When Ba4SiGeO8 in Pmn21, No. 31 is calculated with HSE (remark: doubtful: the cell and its end members may not have kept one structure), the alloy formation enthalpy from the Pnma parent compounds Ba2SiO4 and Ba2GeO4 is 3.413 meV/atom.